Computed values

Formula; Space group; Theory; Result
Ti7Bi; I4/mmm; DFT-r2SCAN; "shear modulus G 39.7 GPa; E-modulus 106 GPa; transverse contraction ratio 0.33; calculated density 6.18 g/cm3; inverse volume compressibility 107 GPa; A_U 6.5"
La2Ag2Al; C2/m; DFT-r2SCAN; C46 5.8 GPa